Computed values

tetragonal CrLa2O6 (I-42m, #121) | WC | unit cell volume (18 atoms) 281.2 Å³
trigonal TiAs2O6Cl2 (P-3, #147) | SevenNet-l3i5+D3(BJ) (machine-learned potential) | unit cell volume (11 atoms) 217.2 Å³ | volume per atom 19.74 Å³
monoclinic SrSb4 (P21/c, #14) | PET-MAD-S 1.6 (machine-learned potential) | unit cell volume (10 atoms) 396.9 Å³
Sr2Mg2PdPtSi4 (C222) | HSE06 | unit cell volume 390.3 Å³ | number of atoms in the cell 20
orthorhombic Cu4Ti3Ca3 (Pmmn, #59) | r2SCAN | cell volume V (Z = 2) 429.2 Å³ | volume per atom 21.46 Å³
orthorhombic molybdenum diphosphide (Cmc21, #36) | PBE | cell volume (Z = 4) 177.7 Å³
cubic Nb3TiCN3 (Pm-3m, #221) | LAK (remark: doubtful: the pseudopotential, basis or grid may have caused an error) | volume of the conventional unit cell (8 atoms) 88.81 Å³
Na2LiGaF6 (Fm-3m) | PBEsol | unit-cell volume (Z = 4) 456.2 Å³ | volume per atom 11.40 Å³
tetragonal calcium selenate (I41/amd, #141) | PET-OMAD-S (machine-learned potential) | cell volume V 328.2 Å³ | number of formula units Z 4
monoclinic PtGeAs (P21/c, #14) | HSE06 | cell volume 215.8 Å³ | number of formula units Z 4
orthorhombic magnesium orthosilicate (Fddd, #70) | PET-MAD-S 1.6 (machine-learned potential) | unit cell volume (Z = 8) 582.1 Å³ | volume per atom 10.39 Å³
orthorhombic Ni5Co (Cmmm, #65) | PET-OMat-S (machine-learned potential) | cell volume V (12 atoms) 129.3 Å³
CrSi2-type tantalum digermanide | LDA | unit cell volume 141.0 Å³ | number of formula units Z 3
TaWCN (P3m1) | SevenNet-0 (machine-learned potential) | unit cell volume (4 atoms) 43.71 Å³ | volume per atom 10.93 Å³
monoclinic ScInN2 (Cm, #8) | MACE-MPA-0 (machine-learned potential) | cell volume V 244.3 Å³ | number of formula units Z 4
monoclinic Ca3Ge2P4 (P21/c, #14) | r2SCAN | conventional cell volume (Z = 4) 816.1 Å³